Calculated properties

compound  symmetry  theory  frequency of the lowest Γ-point optical mode (negative values denote imaginary frequencies) [cm-1]
Ba2AsI  R-3m  SG4  55.70